Computed values

Calculations on the (110) cubic Co2Sc surface (Fd-3m) (ScCo termination above Co) with r2SCAN yield a vacuum work function of 3.36 eV.